DFT results

With r²SCAN, we obtain for BaO (space group P4/nmm) a cell volume of 73.84 Å³ and a number of atoms in the cell of 4. Calculations on GaAlIn2Se6 (space group P1) with HSEsol yield a cell volume of 266.3 Å³ and a number of formula units Z of 1. With PBEsol, we obtain for FeMn5Co6 (space group C2/m) (remark: doubtful) a cell volume of 243.4 Å³ and a number of atoms in the cell of 24. With r²SCAN, we obtain for SnInAgY (space group Pmmm) a cell volume (Z = 1) of 92.76 Å³ and a volume per atom of 23.19 Å³. Calculations on ordered Hf0.75Ti0.25C (space group Pm-3m) with MACE-MPA-0 (machine-learned potential) yield a cell volume (8 atoms) of 97.04 Å³. With r²SCAN, we obtain for ScEr3K4O8 (space group R-3m) a cell volume (hexagonal axes) of 724.3 Å³, a number of formula units Z of 3 and a volume per atom of 15.09 Å³. Calculations on Pt4Zr3As4 (space group I-42m) with HSE06 yield a cell volume of 452.5 Å³ and a number of atoms in the cell of 22. With HSE06, we obtain for MgC2 (space group C2/m) a cell volume (12 atoms) of 144.7 Å³. Calculations on WNbS4 (space group Pmmn) with rev-vdW-DF2 yield a cell volume (Z = 2) of 224.0 Å³. With r²SCAN, we obtain for L10 MnGa (space group P4/mmm) a cell volume (2 atoms) of 28.32 Å³ and a volume per atom of 14.16 Å³. Calculations on ZnCaGe2 (space group P2_1/m) with r²SCAN yield a cell volume of 164.9 Å³ and a number of atoms in the cell of 8. With vdW-DF2, we obtain for Hg2SSe (space group P-4m2) a cell volume of 127.9 Å³ and a number of formula units Z of 1.